An ultrathin sheet of BiSbSeTe₂ (C2/m) (2 monolayers) was studied in PBEsol+D3(BJ), where its cleaving energy equals 0.75 J m⁻².
An ultrathin sheet of ordered Hf₀.₅Zr₀.₅S₃ (Pm) (layer number N = 1) was studied in PBE+D3(BJ), where its cleaving energy equals 0.40 J m⁻².
Within PBE+D3, an ultrathin sheet of Bi₂InSbS₆ (Cm) (2 monolayers) is found to have a cleaving energy of 0.38 J m⁻².
An ultrathin sheet of Mo₃SeS₅ (Cm) (2 monolayers) was studied in MACE-MPA-0+D3(BJ) (machine-learned potential), where its cleaving energy equals 0.59 J m⁻².
Within PBE+D3(BJ), a sheet of InGaSe2 (P63mc) (3 layers) is found to have a cleaving energy of 0.31 J m⁻².
A sheet of orthorhombic GeS (Pnma) (1 layer) was studied in rVV10, where its cleaving energy equals 0.52 J m⁻².
An ultrathin sheet of ZrSnS₄ (P2/m) (layer number N = 1) was studied in PBE+D3(BJ), where its cleaving energy equals 0.35 J m⁻².
An ultrathin sheet of CdCl₂ (R3̄m) (2 monolayers) was studied in PBE+D3(BJ), where its cleaving energy equals 0.20 J m⁻².
Within PET-OMAD-S+D3(BJ) (machine-learned potential), an ultrathin sheet of HfS₂ (P6₃mc) (4 monolayers) is found to have a cleaving energy of 0.65 J m⁻².
An ultrathin sheet of ordered WS₁.₅Se₀.₅ (Cm) (2 monolayers) was studied in rev-vdW-DF2, where its cleaving energy equals 0.38 J m⁻².
Within LDA, a sheet of SnSSe (P3m1) (4 layers) is found to have a cleaving energy of 0.19 J m⁻².
Within rev-vdW-DF2, an ultrathin sheet of ordered GeS₀.₅Se₀.₅ (P2₁/m) (4 monolayers) is found to have a cleaving energy of 0.53 J m⁻².
Within optB88-vdW, an ultrathin sheet of α-SnO (layer number N = 1) is found to have a cleaving energy of 0.37 J m⁻².
An ultrathin sheet of PAsO₄ (Pnma) (layer number N = 1) was studied in r2SCAN+D3(BJ), where its cleaving energy equals 0.92 J m⁻².
Within PBE+D3(BJ), an ultrathin sheet of ordered W₀.₇₅Mo₀.₂₅S₂ (Cm) (2 monolayers) is found to have a cleaving energy of 0.58 J m⁻².
Within r2SCAN+D3(BJ), an ultrathin sheet of delta-GaSe (P6₃mc) (3 monolayers) is found to have a cleaving energy of 0.26 J m⁻².
An ultrathin sheet of AsPTe₃ (C2/m) (3 monolayers) was studied in r2SCAN+D3(BJ) (remark: doubtful), where its cleaving energy equals 0.48 J m⁻².
Within PBE+D3(BJ), an ultrathin sheet of In₃Se₂S (Cm) (2 monolayers) is found to have a cleaving energy of 0.30 J m⁻².
Within PBE+D3(BJ), an ultrathin sheet of MoSSe (P3̄m1) (2 monolayers) is found to have a cleaving energy of 0.54 J m⁻².
An ultrathin sheet of BiSbTe₃ (R3m) (2 monolayers) was studied in PBE+D3(BJ), where its cleaving energy equals 0.47 J m⁻².
An ultrathin sheet of TiOCl (Pmmn) (layer number N = 1) was studied in PBE+D3(BJ) (remark: doubtful), where its cleaving energy equals 0.31 J m⁻².
An ultrathin sheet of skippenite (Bi₂Se₂Te) (layer number N = 1) was studied in PBE+D3(BJ), where its cleaving energy equals 0.42 J m⁻².
A sheet of 2H-WSSe (P63mc) (3 layers) was studied in PET-OMat-S+D3(BJ) (machine-learned potential), where its cleaving energy equals 0.59 J m⁻².
Within rev-vdW-DF2, a sheet of BN (P-6m2) (2 layers) is found to have a cleaving energy of 0.38 J m⁻².
Within MACE-MPA-0+D3(BJ) (machine-learned potential), an ultrathin sheet of orthorhombic V₂O₅ (Pmmn) (layer number N = 1) is found to have a cleaving energy of 0.37 J m⁻².
Within SevenNet-0+D3(BJ) (machine-learned potential), an ultrathin sheet of MgAl₂S₄ (R3̄m) (layer number N = 1) is found to have a cleaving energy of 0.29 J m⁻².
Within PBE+D3(BJ), a sheet of 2H-LaBr2 (P63/mmc) (4 layers) is found to have a cleaving energy of 0.26 J m⁻².
An ultrathin sheet of Sn₃S₂Se₄ (R3) (layer number N = 1) was studied in r2SCAN+D3(BJ), where its cleaving energy equals 0.29 J m⁻².
An ultrathin sheet of CuSnO₂ (P4mm) (3 monolayers) was studied in rev-vdW-DF2 (remark: doubtful), where its cleaving energy equals 0.29 J m⁻².
Within r2SCAN+D3(BJ)-ATM, an ultrathin sheet of 2H-TaS₂ (3 monolayers) is found to have a cleaving energy of 0.33 J m⁻².
An ultrathin sheet of Sb₂Te₃ (R3̄m) (2 monolayers) was studied in MACE-MPA-0+D3(BJ) (machine-learned potential), where its cleaving energy equals 0.51 J m⁻².
Within MACE-MPA-0+D3(BJ) (machine-learned potential), an ultrathin sheet of Cd₃HgCl₅Br₃ (Cm) (2 monolayers) is found to have a cleaving energy of 0.19 J m⁻².